Calculated properties

Ac<sub>2</sub>HgF<sub>8</sub> [C2/m, No. 12] | r²SCAN | m<sub>e</sub>*: 0.87 m0
Ca<sub>2</sub>Ir<sub>2</sub>GaSn<sub>3</sub> [Cm, No. 8], Mössbauer hyperfine parameters of 119Sn | r²SCAN | average isomer shift relative to CaSnO<sub>3</sub> or SnO<sub>2</sub>: 1.76 mm/s
Y6Ge2SbTe3 [C2/m] | r²SCAN+rVV10 | luminous transmittance T<sub>lum</sub> for a 10 nm thin film: 40 % | hyperbolic bandwidth: 0.00 eV | mean imaginary part of the interband dielectric function from 800 to 2500 nm: 3.2
MgCd<sub>5</sub>S<sub>4</sub>TeSe [Cm, No. 8] | HSE | density: 4.700 g cm⁻³ | nearest-neighbor distance averaged over all atoms: 2.564 Å | unit-cell edge length a: 15.68 Å | lattice parameter b: 4.251 Å | unit-cell edge length c: 10.12 Å | angle between the a and c axes of the conventional cell: 105.1 °